Compound & Space group & Theory & Remark & Result \\
\hline
A15 Cr3Si & - & DFT (PBEsol) & - & unit cell volume 89.02 Å³; number of formula units Z 2 \\
monoclinic YMo2SbO9 & C2/c & DFT (r2SCAN) & - & unit cell volume (104 atoms) 1621 Å³ \\
BaNpTiO6 & P-31c & r2SCAN+U & - & unit cell volume (Z = 2) 290.5 Å³ \\
M'-type YbTaO4 & - & DFT (PBEsol) & - & unit cell volume 139.8 Å³; number of atoms in the cell 12 \\
hexagonal ordered W0.25Mo0.75Se2 & P-6m2 & HSE06+D3 & - & unit cell volume 241.9 Å³; number of atoms in the cell 12 \\
trigonal BeMg3SeTe3 & P3m1 & PET-MAD-S 1.6 (machine-learned potential) & - & unit cell volume 231.9 Å³; number of atoms in the cell 8 \\
monoclinic HfZrS4 & P2/m & SevenNet-l3i5+D3(BJ) (machine-learned potential) & - & unit cell volume 131.1 Å³; number of formula units Z 1; volume per atom 21.85 Å³ \\
tetragonal EuAl4 & I4/mmm & DFT (PBE) & - & unit cell volume 210.7 Å³; number of atoms in the cell 10 \\
tetragonal B2Te5 & I4/m & PET-OMAD-S+D3(BJ) (machine-learned potential) & - & unit cell volume (14 atoms) 327.5 Å³ \\
Sc3HfC2 & P-3m1 & DFT (r2SCAN) & - & unit cell volume 412.8 Å³; number of formula units Z 4 \\
orthorhombic Cu2SiS2Se & Imm2 & hybrid DFT (HSE06) & - & unit cell volume 226.3 Å³; number of formula units Z 2 \\
orthorhombic PdNiGe2 & Pmn2_1 & MACE-MPA-0 (machine-learned potential) & - & unit cell volume (Z = 2) 121.2 Å³ \\
monoclinic Pd2PtAs6 & P2_1/c & r2SCAN+rVV10 & - & unit cell volume (36 atoms) 647.6 Å³; volume per atom 17.99 Å³ \\
tetragonal MnWB & P4/mbm & DFT (r2SCAN) & doubtful & unit cell volume 130.2 Å³; number of atoms in the cell 12 \\
tetragonal La2HfPd9 & P4/mmm & DFT (r2SCAN) & - & unit cell volume (12 atoms) 211.1 Å³ \\
monoclinic Lu15InO16Se8 & Cm & r2SCANh & - & unit cell volume 1294 Å³; number of atoms in the cell 80 \\